Calculated properties

Q: What does r2SCAN+rVV10 give for PtLaSr (space group Pmmn) (remark: metallic, and in good metals electrons carry most of the heat)?
A: The bulk over shear modulus is 1.81, the longitudinal sound speed is 2.64 km/s, the transverse sound speed is 1.49 km/s, the mean sound speed is 1.66 km/s, the Debye temperature is 149 K and the minimum lattice thermal conductivity is 0.28 W/(m K).

Q: What does r2SCAN+rVV10 give for C$_{2}$H$_{5}$N$_{9}$Te (space group P2$_{1}$/c)?
A: The field gradient Vzz (Te) is -73.5 ×10²¹ V/m² and the field gradient's asymmetry (Te) is 0.16.